Q: What does PBE give for HfTiWN3 in P3m1?
A: The volume of the conventional unit cell is 63.01 Å³, the number of formula units Z is 1 and the volume per atom is 10.50 Å³.

Task: estimate the HISS+SOC result for CdAgLiSiSe3Te in P1.
Answer: volume of the conventional unit cell (8 atoms) 207.9 Å³